Simulation summary

At the r2SCAN+rVV10 level, BaRhSb (P213) shows a colour CIELAB (L*) of 76, a colour CIELAB (a*) of 0.00, a colour CIELAB (b*) of 1 and a colour CIELAB (C*) of 1.